{"compound": "cubic potassium barium mercury arsenide (KBaHgAs)", "space_group": "F-43m", "method": "PBEsol+D3(BJ)", "volume of the conventional unit cell (Z = 4) [Å³]": 463.8, "volume per atom [Å³]": 28.98}
{"compound": "orthorhombic titanium cobalt silicide (TiCoSi)", "space_group": "Pnma", "method": "LDA", "cell volume V [Å³]": 147.7, "number of atoms in the cell": 12}